First-principles data

When Y2Rh4PtB4 (yttrium rhodium platinum boride) [Fmmm, no. 69] is calculated with r²SCAN, the unit-cell volume (Z = 4) is 601.5 Å³.